Calculated properties

r2SCAN run on magnesium zinc platinum oxide MgZnPtO4 in Imma finished: CV,m at 50 K = 15.4 J/(mol K), CV,m at 100 K = 44.8 J/(mol K), CV,m at 200 K = 96.6 J/(mol K), CV,m at 298 K = 128.1 J/(mol K), CV,m at 600 K = 160.3 J/(mol K), CV,m at 1000 K = 169.4 J/(mol K)
r2SCAN run on ZrFeP in Pnma finished: vibrational contribution to the entropy at 50 K = 3.6 J/(mol K), vibrational contribution to the entropy at 100 K = 18.9 J/(mol K), vibrational contribution to the entropy at 200 K = 52.2 J/(mol K), vibrational contribution to the entropy at 298 K = 77.7 J/(mol K), vibrational contribution to the entropy at 600 K = 126.9 J/(mol K), vibrational contribution to the entropy at 1000 K = 164.4 J/(mol K)
PBEsol+DMFT run on CsCl-type RhIn in Pm-3m, -1.5% biaxial strain in the (001) plane finished: electronic specific heat coefficient Cel/T = 1.864 mJ/(mol K²)
PBEsol+DMFT run on Co2Ni3Ag in P4/mmm, +0.75% biaxial strain in the (001) plane finished: electronic specific heat coefficient Cel/T = 160.08 mJ/(mol K²)
r2SCAN run on VPt9In2 intermetallic in P4/mmm finished: convex hull distance ΔE_hull = 0.0 meV/atom, cohesion energy = 5.54 eV atom⁻¹, N(EF) = 0.66 per eV per atom, bare electronic specific heat coefficient γ = 18.7 mJ/(mol K²), ρ = 17.97 g/cc, formation energy E_f calculated with spin–orbit coupling (SOC) = -0.461 eV atom⁻¹
r2SCAN+U run on cubic Cr3B7O13Br finished: vibrational contribution to the entropy at 50 K = 14 J/(mol K), vibrational contribution to the entropy at 100 K = 60 J/(mol K), vibrational contribution to the entropy at 200 K = 168 J/(mol K), vibrational contribution to the entropy at 298 K = 278 J/(mol K), vibrational contribution to the entropy at 600 K = 566 J/(mol K), vibrational contribution to the entropy at 1000 K = 833 J/(mol K)
r2SCAN, harmonic run on Y16PtSi11 in P-4 finished: ratio of upper to lower edge energy of the lowest-energy phonon gap with the r2SCAN meta-GGA (taken as 1 if gapless) = 1.27, vibrational zero-point energy at the r²SCAN level = 32.1 meV/atom, lattice vibrational entropy (r2SCAN, T = 298 K) = 930 J/(mol K)
r2SCAN run on Ni5Al6 in Immm finished: convex hull distance ΔE_hull = 24 meV/atom, cohesion energy = 4.71 eV atom⁻¹, N(EF) = 0.41 per eV per atom, bare electronic specific heat coefficient γ = 10.7 mJ/(mol K²), ρ = 5.50 g/cc
r2SCAN run on Nb3Ru2Ir in Cmmm finished: convex hull distance ΔE_hull = 107 meV/atom, cohesion energy = 6.81 eV atom⁻¹, N(EF) = 1.12 per eV per atom, bare electronic specific heat coefficient γ = 15.84 mJ/(mol K²), ρ = 11.76 g/cc, formation energy E_f calculated with spin–orbit coupling (SOC) = -0.307 eV atom⁻¹
r2SCAN run on FeNi4 intermetallic in I4/m finished: convex hull distance ΔE_hull = 44 meV/atom, cohesion energy = 4.72 eV atom⁻¹, N(EF) = 1.01 per eV per atom, bare electronic specific heat coefficient γ = 11.85 mJ/(mol K²), ρ = 8.95 g/cc; vs experiment: Fe0.2Ni0.8 (alloy, fcc, Fm-3m): density 8.65 g/cm³ (298 K)
r2SCAN+rVV10 run on gallium aluminum antimonide Ga2AlSb3 in I-4m2 finished: CV,m at 50 K = 51.6 J/(mol K), CV,m at 100 K = 95.4 J/(mol K), CV,m at 200 K = 130.2 J/(mol K), CV,m at 298 K = 139.8 J/(mol K), CV,m at 600 K = 147.0 J/(mol K), CV,m at 1000 K = 148.8 J/(mol K)
r2SCAN run on NbPt2Zn intermetallic in P4/mmm finished: convex hull distance ΔE_hull = 0.0 meV/atom, cohesion energy = 5.52 eV atom⁻¹, N(EF) = 0.32 per eV per atom, bare electronic specific heat coefficient γ = 3.04 mJ/(mol K²), ρ = 15.02 g/cc, formation energy E_f calculated with spin–orbit coupling (SOC) = -0.686 eV atom⁻¹
r2SCAN run on Bi2Ge3O9 in P63/m finished: CV,m at 50 K = 66 J/(mol K), CV,m at 100 K = 133 J/(mol K), CV,m at 200 K = 216 J/(mol K), CV,m at 298 K = 262 J/(mol K), CV,m at 600 K = 319 J/(mol K), CV,m at 1000 K = 337 J/(mol K)
r2SCAN run on Hf3Zr2Pt2 intermetallic in C2/m finished: convex hull distance ΔE_hull = 52 meV/atom, cohesion energy = 6.65 eV atom⁻¹, N(EF) = 0.78 per eV per atom, bare electronic specific heat coefficient γ = 12.81 mJ/(mol K²), ρ = 12.51 g/cc, formation energy E_f calculated with spin–orbit coupling (SOC) = -0.682 eV atom⁻¹
PBEsol+DMFT run on Ti5Co7 intermetallic in P-3m1, (10-10) surface plane, 4.1 Å thick film finished: electronic specific heat coefficient Cel/T = 88.66 mJ/(mol K²)
r2SCAN run on ScNi3Al9 intermetallic in R32 finished: convex hull distance ΔE_hull = 0.0 meV/atom, cohesion energy = 4.41 eV atom⁻¹, N(EF) = 0.17 per eV per atom, bare electronic specific heat coefficient γ = 5.2 mJ/(mol K²), ρ = 3.84 g/cc
r2SCAN run on Y3AuZn3 intermetallic in Imm2 finished: convex hull distance ΔE_hull = 63 meV/atom, cohesion energy = 3.40 eV atom⁻¹, N(EF) = 0.72 per eV per atom, bare electronic specific heat coefficient γ = 11.90 mJ/(mol K²), ρ = 7.00 g/cc, formation energy E_f calculated with spin–orbit coupling (SOC) = -0.529 eV atom⁻¹
r2SCAN run on U2ZrS5 in Pnma finished: vibrational contribution to the entropy at 50 K = 28.0 J/(mol K), vibrational contribution to the entropy at 100 K = 84.0 J/(mol K), vibrational contribution to the entropy at 200 K = 182.4 J/(mol K), vibrational contribution to the entropy at 298 K = 252.8 J/(mol K), vibrational contribution to the entropy at 600 K = 386.4 J/(mol K), vibrational contribution to the entropy at 1000 K = 487.2 J/(mol K)
r2SCAN, harmonic run on Ca2Sb2O7 in Fd-3m finished: ratio of upper to lower edge energy of the lowest-energy phonon gap with the r2SCAN meta-GGA (taken as 1 if gapless) = 1.01, vibrational zero-point energy at the r²SCAN level = 69.3 meV/atom, lattice vibrational entropy (r2SCAN, T = 298 K) = 195 J/(mol K)
PBEsol+DMFT run on vanadium tin oxide V6Sn2O in Fm-3m finished: electronic specific heat coefficient Cel/T = 53.640 mJ/(mol K²)
PBEsol+DMFT run on barium molybdenum selenide BaMoSe3 in P63/mmc, at p = 4 GPa finished: electronic specific heat coefficient Cel/T = 53.95 mJ/(mol K²)
r2SCAN run on LaRh5Sn2 intermetallic in Immm finished: convex hull distance ΔE_hull = 137 meV/atom, cohesion energy = 5.14 eV atom⁻¹, N(EF) = 0.67 per eV per atom, bare electronic specific heat coefficient γ = 12.72 mJ/(mol K²), ρ = 9.84 g/cc, formation energy E_f calculated with spin–orbit coupling (SOC) = -0.432 eV atom⁻¹
PBEsol+DMFT run on LaNiSiN in P4/nmm finished: electronic specific heat coefficient Cel/T = 4.432 mJ/(mol K²)
r2SCAN+rVV10 run on InGeTe3 in R-3 finished: CV,m at 50 K = 63.0 J/(mol K), CV,m at 100 K = 97.5 J/(mol K), CV,m at 200 K = 116.0 J/(mol K), CV,m at 298 K = 120.5 J/(mol K), CV,m at 600 K = 123.5 J/(mol K), CV,m at 1000 K = 124.5 J/(mol K)
r2SCAN+rVV10 run on PbCN2 in Pnma finished: vibrational contribution to the entropy at 50 K = 16.8 J/(mol K), vibrational contribution to the entropy at 100 K = 40.8 J/(mol K), vibrational contribution to the entropy at 200 K = 77.6 J/(mol K), vibrational contribution to the entropy at 298 K = 104.0 J/(mol K), vibrational contribution to the entropy at 600 K = 158.8 J/(mol K), vibrational contribution to the entropy at 1000 K = 204.0 J/(mol K)
r2SCAN run on Mg4PdAg3 intermetallic in P4/mmm finished: convex hull distance ΔE_hull = 1 meV/atom, cohesion energy = 2.78 eV atom⁻¹, N(EF) = 0.28 per eV per atom, bare electronic specific heat coefficient γ = 5.20 mJ/(mol K²), ρ = 6.27 g/cc
r2SCAN run on Ni8As2P in C2/m finished: convex hull distance ΔE_hull = 34 meV/atom, cohesion energy = 4.48 eV atom⁻¹, N(EF) = 0.41 per eV per atom, bare electronic specific heat coefficient γ = 10.8 mJ/(mol K²), ρ = 8.64 g/cc
r2SCAN run on La3Pd2Zn4 intermetallic in C2/m finished: convex hull distance ΔE_hull = 24 meV/atom, cohesion energy = 3.47 eV atom⁻¹, N(EF) = 0.68 per eV per atom, bare electronic specific heat coefficient γ = 14.49 mJ/(mol K²), ρ = 7.29 g/cc
PET-OMAD-S (machine-learned potential) run on A15 Mo3Al in Pm-3n finished: orientation-averaged linear thermal expansion coefficient αL(300 K) = 6.047 ppm/°C, Gruneisen gamma at 300 K = 1.654, constant-pressure heat capacity at 300 K = 90.12 J/(mol K), entropy S at T = 298.15 K = 99.56 J/(mol K); vs experiment: linear thermal expansion coefficient 8 10⁻⁶/K (approximate)
r2SCAN+rVV10 run on melt-quenched amorphous Si:H (65 at.% Si and 35 at.% H, 1.953 g/cc) (remark: a learned potential made the glass; the alloy has partly unmixed) finished: lattice vibrational entropy at 300 K = 1.91 k_B per atom, zero point energy EZP = 111 meV/atom
r2SCAN run on ZrNiAl2 in R-3m finished: convex hull distance ΔE_hull = 41 meV/atom, cohesion energy = 5.02 eV atom⁻¹, N(EF) = 0.46 per eV per atom, bare electronic specific heat coefficient γ = 4.40 mJ/(mol K²), ρ = 5.45 g/cc
r2SCAN run on vanadium gallium tin nitride V4GaSnN2 in P-6m2 finished: convex hull distance ΔE_hull = 89 meV/atom, cohesion energy = 5.05 eV atom⁻¹, N(EF) = 0.51 per eV per atom, bare electronic specific heat coefficient γ = 9.52 mJ/(mol K²), ρ = 6.80 g/cc, formation energy E_f calculated with spin–orbit coupling (SOC) = -0.756 eV atom⁻¹